Simulation summary

When Ag4CrFe3O8 in C2/m is calculated with PBE+U, the volume of the unit cell (32 atoms) is 385.0 Å³ and the volume per atom is 12.03 Å³.
We ran DFT (r2SCAN) on KCdB3O6 in C2/c and found that its volume of the unit cell is 1141 Å³ and its number of formula units Z is 8.
We ran hybrid DFT (HSE06) on Tl5Sn3 in P4/mmm (remark: doubtful: it relaxed to a cell whose proportions differ from the given one's by over 8%) and found that its volume of the unit cell is 238.7 Å³, its number of atoms in the cell is 8 and its volume per atom is 29.84 Å³.
We ran DFT-PBEsol on LaBiGa2O6 in R3 and found that its volume of the unit cell (hexagonal axes) is 353.7 Å³ and its number of formula units Z is 3.
We ran DFT-PBE on CaCdAsI in P-6m2 and found that its volume of the unit cell (4 atoms) is 143.8 Å³.
When cubic perovskite BaMoO3 in Pm-3m is calculated with LAK, the volume of the unit cell (Z = 1) is 68.48 Å³.
We ran DFT (LDA) on GeSi2 in I-4m2 and found that its volume of the unit cell (12 atoms) is 248.0 Å³.
We ran r2SCAN+rVV10 on TaNbNi in Fmmm and found that its volume of the unit cell (24 atoms) is 369.4 Å³.
When BaFe3AsO7 in R-3m is calculated with r2SCAN+U, the volume of the unit cell (hexagonal axes) is 1243 Å³ and the number of formula units Z is 6.
When AgVMoO5(TeO3) in P21/c is calculated with DFT (r2SCAN), the volume of the unit cell (Z = 4) is 744.0 Å³.
We ran DFT (r2SCAN) on Ba5NiO2 in P-3m1 and found that its volume of the unit cell is 819.1 Å³, its number of atoms in the cell is 24 and its volume per atom is 34.13 Å³.
When MgSO4 in I41/amd is calculated with hybrid DFT (HSE06), the volume of the unit cell (24 atoms) is 247.4 Å³.
When MoNi3Al2 in P4/mmm is calculated with DFT (r2SCAN), the volume of the unit cell (Z = 1) is 72.56 Å³ and the volume per atom is 12.09 Å³.
When GaS in Pnnm is calculated with SevenNet-l3i5 (machine-learned potential), the volume of the unit cell is 189.3 Å³, the number of atoms in the cell is 8 and the volume per atom is 23.66 Å³.
When CoPtGe4 in R-3m is calculated with DFT (r2SCAN), the volume of the unit cell (hexagonal axes) is 293.8 Å³, the number of formula units Z is 3 and the volume per atom is 16.32 Å³.
We ran PBE+D3(BJ) on GaAl2B3N6 in Amm2 and found that its volume of the unit cell (Z = 2) is 240.1 Å³.
When AsGa3N4 in Pmm2 is calculated with MS-B86bl, the volume of the unit cell is 100.5 Å³ and the number of formula units Z is 1.
We ran PET-OMat-S (machine-learned potential) on Pd5Cu4 in I4/mmm and found that its volume of the unit cell is 249.7 Å³, its number of atoms in the cell is 18 and its volume per atom is 13.87 Å³.
When TbMn2S4 in Cccm is calculated with DFT-PBE, the volume of the unit cell (Z = 4) is 563.9 Å³.
We ran DFT-PBE on Rb4CoAuC4 in P-3m1 and found that its volume of the unit cell (10 atoms) is 270.9 Å³.
We ran rev-vdW-DF2 on CsYHgSe3 in Cmcm and found that its volume of the unit cell is 740.9 Å³ and its number of atoms in the cell is 24.
We ran DFT-PBE on ZrTiN2 in Pmmn and found that its volume of the unit cell (8 atoms) is 87.14 Å³.
When CoSi2 in I4/mcm is calculated with optB88-vdW, the volume of the unit cell (Z = 4) is 148.2 Å³.
We ran r2SCAN+rVV10 on Cs2BaF4 in Pnma and found that its volume of the unit cell is 733.6 Å³, its number of formula units Z is 4 and its volume per atom is 26.20 Å³.